Computed values

MgHg<sub>2</sub>ZnTe<sub>4</sub> (space group P-4m2), +0.5% uniaxial strain along [001]; r²SCAN; volume 33.2 Å³ per atom
ordered In<sub>0.125</sub>Al<sub>0.875</sub>Sb (space group F-43m); r2SCAN+rVV10; volume 29.8 Å³ per atom
GeS(001) deposited on CdCN<sub>2</sub>(01-12); r2SCAN+rVV10 with HSE06 band edges; valence offset (film less substrate) 0.240 eV; conduction offset (film less substrate) -1.67 eV
Ca2YScSe4 (space group P2/m); r²SCAN; absorption of a small sphere in water (400 to 700 nm) 11 μm²/μm³; absorption of a small sphere in water (700 to 1350 nm) 28 μm²/μm³